Task: estimate the r2SCAN+D3(BJ) result for Sc3VO4Cl4 in Fmm2.
Answer: enthalpy of formation -3.04 eV per atom

Task: estimate the WC result for ScHf4Fe5 in P4/mmm.
Answer: enthalpy of formation -0.33 eV per atom